DFT results

Mg2ZnMnO4 (space group I-42m) was studied in r2SCAN+U, where its cell volume equals 195.4 Å³, its number of atoms in the cell equals 16 and its volume per atom equals 12.21 Å³.
Cd2ZnTe3 (space group No. 156) was studied in MACE-MPA-0 (machine-learned potential), where its cell volume equals 412.8 Å³ and its number of atoms in the cell equals 12.
CdNbPt2 (space group No. 123) was studied in optB86b-vdW, where its cell volume (Z = 1) equals 66.69 Å³ and its volume per atom equals 16.67 Å³.
Rb2Ga2As2O (space group No. 12) was studied in MACE-MPA-0 (machine-learned potential), where its cell volume (14 atoms) equals 353.6 Å³.
Within TPSS, Pt2CuZn (space group No. 123) is found to have a cell volume of 55.50 Å³ and a number of formula units Z of 1.
LaTiP2 (space group No. 166) was studied in PBEsol, where its cell volume (hexagonal axes, Z = 3) equals 238.7 Å³ and its volume per atom equals 19.89 Å³.
Within GFN1-xTB (tight binding), Nb2W2S5Se3 (space group P3m1) is found to have a cell volume of 207.9 Å³ and a number of formula units Z of 1.
Within r2SCAN, YHf3Al8 (space group No. 160) is found to have a cell volume (hexagonal axes, 36 atoms) of 641.9 Å³.
Within HISS, CaRhSiN (space group No. 129) is found to have a cell volume of 123.6 Å³ and a number of formula units Z of 2.
AuCu2Zn (space group I4/mmm) was studied in r2SCAN, where its cell volume (8 atoms) equals 108.5 Å³.
CaAcAl (space group No. 194) was studied in r2SCAN, where its cell volume (6 atoms) equals 197.9 Å³ and its volume per atom equals 32.98 Å³.
Within MACE-MPA-0+D3(BJ) (machine-learned potential), CdHg4STe4 (space group No. 44) is found to have a cell volume (20 atoms) of 662.3 Å³ and a volume per atom of 33.12 Å³.
Within r2SCAN, Ba2CuH6 (space group No. 225) is found to have a cell volume of 491.4 Å³, a number of atoms in the cell of 36 and a volume per atom of 13.65 Å³.
Al4PN3 (space group No. 221) was studied in vdW-DF3-opt2, where its cell volume equals 84.32 Å³ and its number of formula units Z equals 1.
Within BEEF-vdW, Zr3IrAu2Zn3 (space group P-62m) is found to have a cell volume (9 atoms) of 162.7 Å³ and a volume per atom of 18.08 Å³.
Within MACE-MPA-0 (machine-learned potential), AgAlTe2 (space group No. 31) is found to have a cell volume (8 atoms) of 254.8 Å³.
TiGeSi2O8 (space group No. 71) was studied in PBEsol, where its cell volume equals 212.2 Å³ and its number of formula units Z equals 2.
Within PBEsol, Ca3Cd2Hg (space group P-3m1) is found to have a cell volume of 158.5 Å³, a number of formula units Z of 1 and a volume per atom of 26.42 Å³.
Ag2HgSnSe2S2 (space group No. 5) was studied in r2SCAN+rVV10, where its cell volume equals 413.6 Å³ and its number of formula units Z equals 2.
Within SevenNet-0 (machine-learned potential), MgNi2In (space group No. 194) is found to have a cell volume of 122.9 Å³ and a number of formula units Z of 2.
CdGa4S7 (space group C2) was studied in r2SCAN, where its cell volume (24 atoms) equals 535.7 Å³.
Within r2SCAN, Mg3Pd2Ag3 (space group No. 189) is found to have a cell volume (8 atoms) of 137.3 Å³ and a volume per atom of 17.16 Å³.
Within PET-MAD-S 1.6 (machine-learned potential), HfSi4C5 (space group No. 160) is found to have a cell volume (hexagonal axes, 30 atoms) of 342.8 Å³.
Within r2SCAN, Lu6TaO12 (space group No. 148) is found to have a cell volume (hexagonal axes) of 725.7 Å³ and a number of atoms in the cell of 57.
Within HSEsol, SrLa11Mo11TcN36 (space group No. 1) is found to have a cell volume (60 atoms) of 951.0 Å³.
Within r2SCAN, ScPt3B (space group No. 35) is found to have a cell volume of 296.0 Å³ and a number of atoms in the cell of 20.
Ti3Ir2SnO (space group Fd-3m) was studied in r2SCAN, where its cell volume (112 atoms) equals 1637 Å³ and its volume per atom equals 14.62 Å³.
Ba2IrI2 (space group No. 166) was studied in rev-vdW-DF2, where its cell volume (hexagonal axes, 15 atoms) equals 634.7 Å³ and its volume per atom equals 42.31 Å³.
Within PBE, Pb2AlF7 (space group No. 9) is found to have a cell volume of 629.6 Å³ and a number of atoms in the cell of 40.
S2O2Cl5 (space group No. 146) was studied in r2SCAN+rVV10, where its cell volume (hexagonal axes) equals 1299 Å³ and its number of atoms in the cell equals 54.
In3AlSbP3 (space group No. 6) was studied in PBEsol, where its cell volume equals 208.2 Å³, its number of atoms in the cell equals 8 and its volume per atom equals 26.03 Å³.
Within PBEsol, HfZr5N6 (space group No. 10) is found to have a cell volume (12 atoms) of 140.7 Å³.